Calculated properties

DFT-LDA predicts that CsNa3Cl4 (Pm-3m) (remark: doubtful: the cell and its end members may not have kept one structure) has a mixing enthalpy with respect to Fm-3m NaCl and Fm-3m CsCl of 181.9 meV/atom.